Computed values

Calculations on UCuAs2 [P4/nmm] with DFT-r2SCAN yield a conventional cell volume of 151.8 Å³, a number of formula units Z of 2 and a volume per atom of 18.98 Å³.

Calculations on GeSb2SeTe3 [R3m] with rev-vdW-DF2 yield a conventional cell volume (hexagonal axes) of 624.7 Å³ and a number of formula units Z of 3.

With DFT (LDA), we obtain for CsRbK2ZnSb2 [R3m] a conventional cell volume (hexagonal axes, 21 atoms) of 912.1 Å³.

Calculations on Cs2NH5 [Cm] with DFT (LDA) yield a conventional cell volume (16 atoms) of 286.5 Å³ and a volume per atom of 17.91 Å³.